Within r²SCAN, CaBi6V4O20 (P-1) (remark: has imaginary modes) is found to have a largest imaginary phonon frequency of -20 cm^-1, an upper limit of the phonon spectrum of 918 cm^-1 and a maximum ω_LO(Γ) of 918 cm^-1.